Computed values

Within r²SCAN0, GdCd<sub>4</sub>O(BO<sub>3</sub>)<sub>3</sub> (Cm, #8) is found to have a spin moment of Gd of 6.88 μB.